Computed values

a-In0.68Mg0.18Al0.14O1.41 by r2SCAN+rVV10 (remark: a learned potential made the glass) -> harmonic heat capacity (500 K) 0.497 J/(g K), harmonic heat capacity (600 K) 0.513 J/(g K)
amorphous C86H14 at 2.165 g/cm³ by r2SCAN+rVV10 (remark: a learned potential made the glass) -> harmonic heat capacity (100 K) 0.144 J/(g K), harmonic heat capacity (150 K) 0.294 J/(g K), harmonic heat capacity (200 K) 0.463 J/(g K), harmonic heat capacity (250 K) 0.636 J/(g K), harmonic heat capacity (300 K) 0.806 J/(g K), harmonic heat capacity (400 K) 1.11 J/(g K)
a-Sb0.32Se0.68 by r2SCAN+rVV10 -> harmonic heat capacity (100 K) 0.206 J/(g K), harmonic heat capacity (150 K) 0.236 J/(g K), harmonic heat capacity (200 K) 0.249 J/(g K), harmonic heat capacity (250 K) 0.256 J/(g K), harmonic heat capacity (300 K) 0.260 J/(g K), harmonic heat capacity (400 K) 0.264 J/(g K)
a-Ge0.23Te0.3Se0.47 by r2SCAN+rVV10 (remark: a learned potential made the glass) -> harmonic heat capacity (500 K) 0.266 J/(g K), harmonic heat capacity (600 K) 0.268 J/(g K)
Co0.59Fe0.15B0.26 metallic glass by r²SCAN (remark: a learned potential made the glass) -> harmonic heat capacity (100 K) 0.222 J/(g K), harmonic heat capacity (150 K) 0.323 J/(g K), harmonic heat capacity (200 K) 0.386 J/(g K), harmonic heat capacity (250 K) 0.428 J/(g K), harmonic heat capacity (300 K) 0.456 J/(g K), harmonic heat capacity (400 K) 0.489 J/(g K)
amorphous B50Si50 oxynitride with 10% N by r2SCAN+rVV10 (remark: a learned potential made the glass; the cells have voids) -> harmonic heat capacity (100 K) 0.286 J/(g K), harmonic heat capacity (150 K) 0.438 J/(g K), harmonic heat capacity (200 K) 0.572 J/(g K), harmonic heat capacity (250 K) 0.690 J/(g K), harmonic heat capacity (300 K) 0.792 J/(g K), harmonic heat capacity (400 K) 0.956 J/(g K)
a-Ti0.36Ta0.26Y0.2Zr0.18O2.03 by r2SCAN+rVV10 (remark: a learned potential made the glass) -> harmonic heat capacity (100 K) 0.168 J/(g K), harmonic heat capacity (150 K) 0.262 J/(g K), harmonic heat capacity (200 K) 0.335 J/(g K), harmonic heat capacity (250 K) 0.390 J/(g K), harmonic heat capacity (300 K) 0.430 J/(g K), harmonic heat capacity (400 K) 0.482 J/(g K)
a-Ti0.51Bi0.4Nb0.09O1.845 by r2SCAN+rVV10 (remark: a learned potential made the glass) -> harmonic heat capacity (500 K) 0.435 J/(g K), harmonic heat capacity (600 K) 0.449 J/(g K)
a-Si0.67La0.19Al0.14O1.835 by r2SCAN+rVV10 (remark: a learned potential made the glass) -> harmonic heat capacity (100 K) 0.226 J/(g K), harmonic heat capacity (150 K) 0.339 J/(g K), harmonic heat capacity (200 K) 0.432 J/(g K), harmonic heat capacity (250 K) 0.509 J/(g K), harmonic heat capacity (300 K) 0.572 J/(g K), harmonic heat capacity (400 K) 0.666 J/(g K)
Fe0.77Zr0.11Si0.12 metallic glass by r²SCAN (remark: a learned potential made the glass) -> harmonic heat capacity (100 K) 0.236 J/(g K), harmonic heat capacity (150 K) 0.320 J/(g K), harmonic heat capacity (200 K) 0.364 J/(g K), harmonic heat capacity (250 K) 0.389 J/(g K), harmonic heat capacity (300 K) 0.404 J/(g K), harmonic heat capacity (400 K) 0.420 J/(g K)
a-Si0.45Al0.42Hf0.13O1.79 by r2SCAN+rVV10 (remark: a learned potential made the glass) -> harmonic heat capacity (100 K) 0.202 J/(g K), harmonic heat capacity (150 K) 0.324 J/(g K), harmonic heat capacity (200 K) 0.427 J/(g K), harmonic heat capacity (250 K) 0.513 J/(g K), harmonic heat capacity (300 K) 0.582 J/(g K), harmonic heat capacity (400 K) 0.682 J/(g K)
a-Ge0.25Te0.27S0.48 by r2SCAN+rVV10 (remark: a learned potential made the glass) -> harmonic heat capacity (100 K) 0.218 J/(g K), harmonic heat capacity (150 K) 0.271 J/(g K), harmonic heat capacity (200 K) 0.302 J/(g K), harmonic heat capacity (250 K) 0.322 J/(g K), harmonic heat capacity (300 K) 0.334 J/(g K), harmonic heat capacity (400 K) 0.347 J/(g K)
a-Al0.5Ti0.5O1.75 by r2SCAN+rVV10 (remark: a learned potential made the glass) -> harmonic heat capacity (500 K) 0.896 J/(g K), harmonic heat capacity (600 K) 0.937 J/(g K)
a-Ga0.08Sb0.48Te0.44 by r2SCAN+rVV10 (remark: a learned potential made the glass) -> harmonic heat capacity (100 K) 0.171 J/(g K), harmonic heat capacity (150 K) 0.189 J/(g K), harmonic heat capacity (200 K) 0.197 J/(g K), harmonic heat capacity (250 K) 0.200 J/(g K), harmonic heat capacity (300 K) 0.202 J/(g K), harmonic heat capacity (400 K) 0.205 J/(g K)
amorphous Co55Nb20Si15Hf10 by r²SCAN (remark: a learned potential made the glass) -> harmonic heat capacity (100 K) 0.189 J/(g K), harmonic heat capacity (150 K) 0.251 J/(g K), harmonic heat capacity (200 K) 0.283 J/(g K), harmonic heat capacity (250 K) 0.301 J/(g K), harmonic heat capacity (300 K) 0.312 J/(g K), harmonic heat capacity (400 K) 0.324 J/(g K)
a-Y0.49Hf0.28Ta0.23O1.87 by r2SCAN+rVV10 (remark: a learned potential made the glass) -> harmonic heat capacity (500 K) 0.390 J/(g K), harmonic heat capacity (600 K) 0.402 J/(g K)
a-SiYAlOxNy (Si:Y:Al = 65:27:8, O:N = 80:20) by r2SCAN+rVV10 (remark: a learned potential made the glass) -> harmonic heat capacity (100 K) 0.216 J/(g K), harmonic heat capacity (150 K) 0.341 J/(g K), harmonic heat capacity (200 K) 0.444 J/(g K), harmonic heat capacity (250 K) 0.529 J/(g K), harmonic heat capacity (300 K) 0.599 J/(g K), harmonic heat capacity (400 K) 0.701 J/(g K)
a-In0.14Ag0.09As0.05Se0.72 by r2SCAN+rVV10 (remark: a learned potential made the glass) -> harmonic heat capacity (100 K) 0.217 J/(g K), harmonic heat capacity (150 K) 0.250 J/(g K), harmonic heat capacity (200 K) 0.265 J/(g K), harmonic heat capacity (250 K) 0.273 J/(g K), harmonic heat capacity (300 K) 0.278 J/(g K), harmonic heat capacity (400 K) 0.282 J/(g K)
a-SiCaOxNy (Si:Ca = 86:14, O:N = 41:59) by r2SCAN+rVV10 (remark: a learned potential made the glass) -> harmonic heat capacity (500 K) 0.937 J/(g K), harmonic heat capacity (600 K) 1.00 J/(g K)
a-In0.49Zn0.26Sn0.25O1.5 by r2SCAN+rVV10 (remark: a learned potential made the glass) -> harmonic heat capacity (100 K) 0.174 J/(g K), harmonic heat capacity (150 K) 0.252 J/(g K), harmonic heat capacity (200 K) 0.312 J/(g K), harmonic heat capacity (250 K) 0.355 J/(g K), harmonic heat capacity (300 K) 0.386 J/(g K), harmonic heat capacity (400 K) 0.424 J/(g K)
a-Ge0.35As0.3S0.35 by r2SCAN+rVV10 (remark: a learned potential made the glass) -> harmonic heat capacity (500 K) 0.409 J/(g K), harmonic heat capacity (600 K) 0.413 J/(g K)
a-B0.59N0.41 (density 3.486 g/cm³) by r2SCAN+rVV10 (remark: a learned potential made the glass; the glass is under strong stress) -> harmonic heat capacity (100 K) 0.0623 J/(g K), harmonic heat capacity (150 K) 0.186 J/(g K), harmonic heat capacity (200 K) 0.353 J/(g K), harmonic heat capacity (250 K) 0.538 J/(g K), harmonic heat capacity (300 K) 0.721 J/(g K), harmonic heat capacity (400 K) 1.04 J/(g K)
amorphous In51Sn49 oxide by r2SCAN+rVV10 (remark: a learned potential made the glass) -> harmonic heat capacity (100 K) 0.159 J/(g K), harmonic heat capacity (150 K) 0.234 J/(g K), harmonic heat capacity (200 K) 0.292 J/(g K), harmonic heat capacity (250 K) 0.335 J/(g K), harmonic heat capacity (300 K) 0.366 J/(g K), harmonic heat capacity (400 K) 0.405 J/(g K)
amorphous Zn34In30Zr25Ga11 oxide by r2SCAN+rVV10 (remark: a learned potential made the glass) -> harmonic heat capacity (100 K) 0.194 J/(g K), harmonic heat capacity (150 K) 0.284 J/(g K), harmonic heat capacity (200 K) 0.352 J/(g K), harmonic heat capacity (250 K) 0.401 J/(g K), harmonic heat capacity (300 K) 0.436 J/(g K), harmonic heat capacity (400 K) 0.479 J/(g K)